We ran r2SCAN with independent particles and r2SCANh's gap, at long wavelengths on LaScNb6O12 (P-31m) (gap: own, wavelength: 1550, thickness: 500) and found that its static refractive index in the independent-particle approximation is 2.86 and its Δn(ω→0) in the IPA is 0.815.